First-principles data

At the r2SCAN+rVV10 level, ordered FeTe₀.₇₅Se₀.₂₅ (P1) shows a mean Bader basin volume (Fe) of 13.5 Å³, a mean Bader basin volume (Te) of 35.6 Å³ and a mean Bader basin volume (Se) of 30.8 Å³. According to rVV10, 2H-TaSe₂ has a density of states within about 0.2 eV of the Fermi level of 0.866 states/eV per atom. At the G0W0+BSE level, ordered Hf₀.₂₅Zr₀.₅Ti₀.₂₅O₂ (C222) (-1.5% biaxial strain in the (010) plane) shows a binding energy of the lowest direct exciton of 0.675 eV, an energy of the lowest bright exciton of 4.510 eV and a refractive index at 589 nm with excitons of 2.165. At the r2SCAN+rVV10 level, Pb₂BiAuTe₂S₃ (Pmmn) shows a vibrational free energy (50 K) of 20 meV/atom, a vibrational free energy (100 K) of 12 meV/atom, a vibrational free energy (200 K) of -18 meV/atom, a vibrational free energy (298 K) of -60 meV/atom, a vibrational free energy (600 K) of -231 meV/atom and a vibrational free energy (1000 K) of -517 meV/atom. At the PET-OMAD-S (machine-learned potential) level, B₇N₃P₃As (Imm2) shows an energy of formation of -0.30 eV per atom. According to DFT (r2SCAN), Fe₃NiB₂ (Fmm2) has a site moments (Ni) of 0.50 μB and a site moments (B) of -0.13 μB. According to DFT (r2SCAN), EuSnTeO6 (P312) has a sizes of spin moments (with spin-orbit coupling, Eu) of 6.56 μB. According to DFT (r2SCAN), La₃Ga₄Si₂ (C2/m) has an elastic constant (C11) of 157 GPa, an elastic constant (C12) of 44.5 GPa, an elastic constant (C13) of 30.8 GPa, an elastic constant (C22) of 178 GPa, an elastic constant (C23) of 41.4 GPa and an elastic constant (C33) of 171 GPa. At the r2SCAN+U level, V₄O₅F₇ (P1) shows a bulk modulus of 34 GPa. According to DFT (r2SCAN), HfNi₄Rh (F4̄3m) has an interband ε2 (3 eV) of 11 and an interband ε2 (5 eV) of 9.3. According to HSE06 + SOC, holes in K2O2 (Cmce) (remark: The holes are so heavy that they may hop rather than move in bands, which the calculation assumes) has a highest power factor over relaxation time (300 K) of 12 ×10¹⁰ W/(m K² s), a highest power factor over relaxation time (600 K) of 16 ×10¹⁰ W/(m K² s) and a highest power factor over relaxation time (900 K) of 15 ×10¹⁰ W/(m K² s). At the DFT (r2SCAN) level, Rb₃MnH₅ (I4/mcm) shows an electron mass (in the ab plane) of 4.6 m_e and an electron mass (along c) of 3.7 m_e. At the DFT (r2SCAN) level, Ag₂Zn₂Sn (P4/mbm) shows a permittivity at 633 nm (ε1) of -30 and a permittivity at 633 nm (ε2) of 21. At the GW (G₀W₀@r2SCAN) level, AgBiMo4O14 (I4) shows a calculated least direct gap of 4.62 eV, a quasiparticle weight at valence top of 0.73, a quasiparticle weight at conduction bottom of 0.78, a calculated band gap with spin-orbit coupling of 4.29 eV and a calculated least direct gap with spin-orbit coupling of 4.29 eV. At the DFT (PBEsol) level, KICl2 (P63/mmc) shows a mean electron mass of 0.84 electron masses. According to HISS, C₅FeO₅ (C2/c) (-1% biaxial strain in the (001) plane) has a calculated smallest direct gap of 5.475 eV.